[r²SCAN+D3(BJ)] ZnHg₂MgO₄ (#25): volume of the conventional unit cell = 103.7 Å³, number of formula units Z = 1, volume per atom = 12.97 Å³
[DFT-HSE06] MnMgO₃ ilmenite: volume of the conventional unit cell (hexagonal axes) = 287.4 Å³, number of formula units Z = 6